According to DFT-PBE, Ta4WB5 (space group Cmcm) has a formation energy of -0.7 eV atom⁻¹. At the DFT-PBE level, UPt2B (space group P6_222) shows a formation energy of -0.5 eV atom⁻¹. According to DFT-r2SCAN, antifluorite Na2Te has a formation energy of -1.1 eV atom⁻¹. In experiments on it, the formation enthalpy is -351.3 kJ/mol, or -1.214 eV/atom (298 K). According to DFT-r2SCAN, ZrTa4B10 (space group R-3m) has a formation energy of -0.8 eV atom⁻¹.